Calculations on ErMn2 (space group P63/mmc) with r²SCAN yield an unscreened Drude plasma frequency ħω_p of 1.07 eV, a lowest plasmon energy of 14.20 eV, a plasmonic quality factor −ε1/ε2 at 633 nm of 0.09, a fraction of incident sunlight absorbed by an opaque specimen of 46 %, a visible light transmittance of a 10 nm film of 30 % and a mean ε2 over 800–2500 nm (interband only, no Drude term) of 35.
Calculations on ErRh2Si2 (space group I4/mmm) with r²SCAN yield an unscreened Drude plasma frequency ħω_p of 4.41 eV, a smallest principal value of unscreened ħω_p of 3.81 eV, a lowest plasmon energy of 17.04 eV, a plasmonic quality factor −ε1/ε2 at 633 nm of 0.16, a fraction of incident sunlight absorbed by an opaque specimen of 42 % and a visible light transmittance of a 10 nm film of 28 %.
Calculations on Ca3Rh4In4 (space group I-43m) with r²SCAN yield an unscreened Drude plasma frequency ħω_p of 2.14 eV, a lowest plasmon energy of 10.59 eV, a plasmonic quality factor −ε1/ε2 at 633 nm of 0.51, a fraction of incident sunlight absorbed by an opaque specimen of 42 %, a visible light transmittance of a 10 nm film of 38 % and a mean ε2 over 800–2500 nm (interband only, no Drude term) of 38.
With r²SCAN, we obtain for ScRuRhSi (space group F-43m) an unscreened Drude plasma frequency ħω_p of 1.52 eV, a lowest plasmon energy of 16.82 eV, a fraction of incident sunlight absorbed by an opaque specimen of 50 %, a visible light transmittance of a 10 nm film of 24 % and a mean ε2 over 800–2500 nm (interband only, no Drude term) of 24.